Computed values

With r²SCAN, we obtain for Pt₂IrGe₄ (C2/m, No. 12) a shear modulus G of 72.3 GPa, an E-modulus of 187 GPa, a lateral contraction ratio ν of 0.29, a ρ_calc of 12.2 g/cm³, a B of 143 GPa and a universal anisotropic index of 0.91.
With r²SCAN, we obtain for CuPd₉Mn₂ (P4/mmm, No. 123) a shear modulus G of 55.1 GPa, an E-modulus of 149 GPa, a lateral contraction ratio ν of 0.35, a ρ_calc of 10.7 g/cm³, a B of 167 GPa and a universal anisotropic index of 1.1.
Calculations on YHfN2 (R-3m) with PBEsol yield a shear modulus G of 165 GPa and an E-modulus of 398 GPa.
Calculations on C₂₆H₁₀F₂N₄Se₂ (P1̄, No. 2) with r2SCAN+rVV10 yield a shear modulus G of 7.8 GPa, an E-modulus of 19.8 GPa, a lateral contraction ratio ν of 0.27, a ρ_calc of 1.95 g/cm³, a B of 13.4 GPa and a universal anisotropic index of 1.9.